With HSE06 with independent particles, at long wavelengths, we obtain for MgInMoF$_6$ in Imma, #74 (wavelength: 193) a long-wavelength refractive index (HSE06-IPA) of 1.61 and a HSE06 independent-particle birefringence in the long-wavelength limit of 0.116.